DFT results

## V₂Hf₅Cr₄Sc₂Ba₈As₂O₂₀ [P4/mmm, #123]
r2SCAN meta-GGA results
volume of the unit cell: 669.5 Å³
number of formula units Z: 1

## CrHfCN [P3m1, #156]
GGA-PBEsol results
volume of the unit cell (4 atoms): 39.92 Å³

## Sc2InAlN4 [C2/m]
GGA-PBEsol results
volume of the unit cell: 173.6 Å³
number of atoms in the cell: 16

## AgCs₂FrAt₄ [I4̄2m, #121]
r2SCAN meta-GGA results
volume of the unit cell: 820.8 Å³
number of formula units Z: 2

## PdNb₂ [Fmmm, #69]
HISS results
volume of the unit cell (12 atoms): 198.9 Å³
volume per atom: 16.57 Å³

## Cu₂PdPt [Fm3̄m, #225]
EAM (force field) results
volume of the unit cell (Z = 4): 206.1 Å³

## Ta₄Y₁₀O₂₅ [Pm, #6]
r2SCAN meta-GGA results
volume of the unit cell: 1017 Å³
number of formula units Z: 2

## AlCuLu [P6̄2m, #189]
r2SCAN+rVV10 results
volume of the unit cell: 159.2 Å³
number of atoms in the cell: 9
volume per atom: 17.69 Å³

## AcCd2 [Imma]
r2SCAN meta-GGA results
volume of the unit cell (Z = 4): 354.8 Å³

## ZrTiS6 [Pm]
r2SCAN+rVV10 results
volume of the unit cell: 158.3 Å³
number of atoms in the cell: 8

## CdK₂GeSeS₃ [Cm, #8]
PET-OMat-S (machine-learned potential) results
volume of the unit cell: 427.0 Å³
number of atoms in the cell: 16

## OsCl₄ [Cmmm, #65]
rev-vdW-DF2 results
volume of the unit cell: 231.6 Å³
number of atoms in the cell: 10
volume per atom: 23.16 Å³

## Ni₃YSi₂ [P6/mmm, #191]
r2SCAN meta-GGA results
volume of the unit cell: 82.32 Å³
number of formula units Z: 1

## BiYO [I4/mmm, #139]
r2SCAN+rVV10 results
volume of the unit cell: 2141 Å³
number of atoms in the cell: 96
volume per atom: 22.30 Å³

## wurtzite BP [P63mc]
DFT-LDA results
volume of the unit cell (4 atoms): 45.30 Å³
volume per atom: 11.32 Å³

## Co₆Ra₇O₁₉ [C2/m, #12]
r2SCAN meta-GGA results
volume of the unit cell (64 atoms): 891.5 Å³